Computed values

[r2SCAN+rVV10] Zn2AsAt (I-42d): average atomic basin volume of zinc from Bader analysis = 17.9 Å3, average atomic basin volume of arsenic from Bader analysis = 30.4 Å3, average atomic basin volume of astatine from Bader analysis = 45.4 Å3